Computed values

1. Pnma GdAlO3(100) covered by R-3m SrZrN2(10-14): r2SCAN+rVV10 with HSE06 band edges (remark: 4f levels left out) VBO (film relative to the substrate) 2.76 eV, CBO (film relative to the substrate) -2.93 eV
2. Ta3Fe8Ga (P3m1): r2SCAN total spin magnetic moment with spin-orbit coupling 15.80 μB per formula unit
3. ordered In0.5Ga0.5F2 (Cmcm, #63): r2SCAN (remark: elastically unstable) elastic modulus c44 18.3 GPa, elastic modulus c55 23.1 GPa, elastic modulus c66 -13.0 GPa
4. AlGe2Y2 (P4/mbm, #127): r2SCAN electric field gradient Vzz at Y 3.59 ×10²¹ V/m², quadrupole asymmetry parameter for yttrium 0.66, electric field gradient Vzz at Al -1.32 ×10²¹ V/m², quadrupole asymmetry parameter for aluminum 0.00, unsigned quadrupole coupling constant (QCC) of Al 4.68 MHz, highest ν_NQR(Al) 1.41 MHz